anisotropic Eliashberg theory in r2SCAN run on InRhRuTi in R-3m, #166 finished: anisotropic Eliashberg T_c (r2SCAN) = 0.0 K